compound	space group	theory	result
SnI2	#63	optB86b-vdW	magnetic moment per formula unit 0.00 μB
Pd5Ni	#12	r2SCAN+rVV10	magnetic moment 2.78 μB/formula unit